Calculated properties

Compound & Space group & Case & Functional & Result \\
\hline
VMoRhPt & Pmmm & - & r2SCAN & shear modulus 151 GPa; Young modulus 384 GPa; Poisson coefficient 0.27; density 13 g/cm3; hydrostatic bulk modulus 277 GPa; universal elastic anisotropy index 0.85 \\
scheelite calcium tungstate & - & hydrogen interstitial ($\mathrm{H_{i}}$) & HSE06 & (+1/0) charge transition level above the VBM 4.15 eV; (+1/0) charge transition level below the CBM 1.54 eV; (0/−1) charge transition level above the VBM 4.41 eV; (0/−1) charge transition level below the CBM 1.28 eV \\